We ran r2SCAN+rVV10 on the thallium neptunium tin sulfide Tl2Np3SnS8 in R3m, #160 and found that its energy above hull is 149 meV/atom, its cohesive energy is 4.65 eV/atom, its density is 5.81 g/cm³ and its formation energy with spin-orbit coupling is -1.234 eV/atom.
We ran r2SCAN on V2Co21B6 in Fm-3m and found that its highest phonon frequency is 594 cm-1, its mean phonon frequency is 290 cm-1, its Debye temperature of the mean phonon frequency is 556 K, its widest phonon gap is 148 cm-1, its zero point energy is 53.9 meV/atom and its isochoric specific heat at 298 K is 0.431 J/(g K).
When the lanthanum nickel rhodium arsenide La2NiRh3As4 in P-4m2, #115 is calculated with r2SCAN, the reflectance (450 nm) is 42 %, the reflectance (550 nm) is 42 %, the reflectance (633 nm) is 43 % and the reflectance (650 nm) is 43 %.
When OsSbTe in P21/c, #14 is calculated with r2SCAN, the energy of formation is -0.13 eV per atom.
When the tantalum titanium bismuth phosphide TaTi3Bi2P2 in P3m1, #156 is calculated with SCAN+rVV10, the energy of formation is -0.72 eV per atom.
We ran r2SCAN on the magnesium rhodium copper oxide Mg2RhCuO6 in R3, #146 (+2% uniaxial strain along [11-20]) and found that its volume is 10.0 Å³ per atom.
We ran r2SCAN+D3(BJ) on Bi2VSbO8 in I-4, #82 and found that its static permittivity is 43.7.
When GeNF in Cmc21, #36 is calculated with HSE06, the calculated layer band gap is 4.92 eV.
We ran r2SCAN+U on the strontium nickel rhodium oxide Sr2NiRhO6 in I4/m, #87 and found that its rms displacement along one axis at 298 K (Sr) is 0.089 Å, its rms displacement along one axis at 298 K (Ni) is 0.066 Å, its rms displacement along one axis at 298 K (Rh) is 0.058 Å and its rms displacement along one axis at 298 K (O) is 0.099 Å.
When the calcium vanadium nitride Ca3VN3 in Cmcm, #63 is calculated with r2SCAN, the elastic constant (C11) is 168 GPa, the elastic constant (C12) is 68.4 GPa, the elastic constant (C13) is 54.8 GPa, the elastic constant (C22) is 159 GPa, the elastic constant (C23) is 50.8 GPa and the elastic constant (C33) is 175 GPa.
When HgZn4STe4 in R3m, #160 (-0.5% uniaxial strain along [1-100]) is calculated with r2SCAN, the energy relative to the unstrained cell is 0.123 meV/atom and the uniaxial stress, positive in tension is -0.284 GPa.
When C10H12Br4N2Pb in C2/m, #12 is calculated with r2SCAN+rVV10, the mean Bader basin volume (N) is 13.0 Å³, the mean Bader basin volume (H) is 5.5 Å³, the mean Bader basin volume (Pb) is 25.2 Å³, the mean Bader basin volume (C) is 10.0 Å³ and the mean Bader basin volume (Br) is 40.5 Å³.